Calculated properties

r2SCAN run on CdMg₃S₆Zn₂ (space group P3m1) finished: volume of the unit cell (Z = 1) = 264.8 Å³
HSE06 run on NiAu4Ag (space group P4/mmm) finished: volume of the unit cell = 98.09 Å³, number of atoms in the cell = 6
r2SCAN run on Mo₈Nb₃W (space group Immm) finished: volume of the unit cell = 388.5 Å³, number of atoms in the cell = 24, volume per atom = 16.19 Å³
PBEsol run on Ge₂LaRu₂ (space group I4/mmm) finished: volume of the unit cell (10 atoms) = 183.3 Å³
SevenNet-0 (machine-learned potential) run on Co₂PdSi₆ (space group P3̄m1) finished: volume of the unit cell = 125.4 Å³, number of formula units Z = 1
r2SCAN run on O₄PtTi (space group I4₁md) finished: volume of the unit cell (Z = 4) = 256.9 Å³
MACE-MPA-0 (machine-learned potential) run on Fe₂MnNi₄Pt (space group Amm2) finished: volume of the unit cell (Z = 2) = 193.7 Å³
r2SCAN+U run on Cu₃O₂Rb (space group P3̄m1) finished: volume of the unit cell = 115.8 Å³, number of formula units Z = 1
HSE06 run on CaGeZn (space group P6₃/mmc) finished: volume of the unit cell = 132.2 Å³, number of formula units Z = 2
PET-OMat-S (machine-learned potential) run on CGaMnTa (space group P6̄m2) finished: volume of the unit cell (8 atoms) = 102.7 Å³
r2SCAN+U run on Fe₂MnNa₃O₆ (space group P1̄) finished: volume of the unit cell = 127.6 Å³, number of atoms in the cell = 12
PBEsol run on AlGa₂In₃P₄Sb₂ (space group Cm) finished: volume of the unit cell (Z = 2) = 613.5 Å³, volume per atom = 25.56 Å³
PBEsol run on AlCu₄Pt₂ (space group Cm) finished: volume of the unit cell (Z = 2) = 183.0 Å³
r2SCAN run on CuNiSn₄ (space group P4/mmm) finished: volume of the unit cell (Z = 1) = 126.5 Å³
r2SCAN run on GdPdZn (space group P6̄2m) finished: volume of the unit cell (9 atoms) = 178.7 Å³, volume per atom = 19.85 Å³
r2SCAN+rVV10 run on BiK₂PuS₄ (space group P2/m) finished: volume of the unit cell (Z = 1) = 214.6 Å³
LDA run on Al₂GaNP₂ (space group Imm2) finished: volume of the unit cell = 197.8 Å³, number of atoms in the cell = 12
HSE06 run on O₆PbRuTe (space group P312) finished: volume of the unit cell (Z = 1) = 128.5 Å³
PBE run on NaSrP (space group P-62m) finished: volume of the unit cell = 231.1 Å³, number of atoms in the cell = 9, volume per atom = 25.68 Å³
r2SCAN+rVV10 run on As₄Ge₃MgNi (space group P3m1) finished: volume of the unit cell (Z = 8) = 1524 Å³, volume per atom = 21.17 Å³
PBE+D3(BJ) run on SnTe₈Ti₂Zr (space group C2/m) finished: volume of the unit cell = 673.7 Å³, number of formula units Z = 2, volume per atom = 28.07 Å³
vdW-DF3-opt2 run on LaLuSe₃ (space group Cmcm) finished: volume of the unit cell = 525.0 Å³, number of atoms in the cell = 20
MACE-MPA-0 (machine-learned potential) run on Fe₂RhV (space group I4/mmm) finished: volume of the unit cell (Z = 2) = 101.7 Å³, volume per atom = 12.71 Å³
r2SCAN run on rock-salt plutonium monoantimonide finished: volume of the unit cell (8 atoms) = 250.2 Å³
PET-OMat-S (machine-learned potential) run on SSe₃Zn₄ (space group P4/mmm) finished: volume of the unit cell = 150.7 Å³, number of atoms in the cell = 8
r2SCAN run on GdLu2H3O3 (space group I-4m2) finished: volume of the unit cell = 213.1 Å³, number of atoms in the cell = 18
MACE-MPA-0 (machine-learned potential) run on hcp copper (space group P6₃/mmc) finished: volume of the unit cell = 24.09 Å³, number of atoms in the cell = 2, volume per atom = 12.04 Å³
r2SCAN+D3(BJ) run on InAl5As3P3 (space group P3m1) finished: volume of the unit cell = 267.0 Å³, number of atoms in the cell = 12
HSE06 run on Li₃Ni (space group P4/mmm) (remark: doubtful: it relaxed to a cell whose proportions differ from the given one's by over 8%) finished: volume of the unit cell = 59.23 Å³, number of formula units Z = 1
PBEsol run on Rb4SSe (space group P4/mmm) finished: volume of the unit cell = 238.2 Å³, number of formula units Z = 1, volume per atom = 39.70 Å³
r2SCAN run on LaCuOTe (lanthanum copper oxytelluride) (space group P4/nmm) finished: volume of the unit cell (8 atoms) = 163.7 Å³, volume per atom = 20.46 Å³
rev-vdW-DF2 run on MnPSe₃ (manganese phosphorus triselenide) (space group R3̄) finished: volume of the unit cell (hexagonal axes) = 687.0 Å³, number of atoms in the cell = 30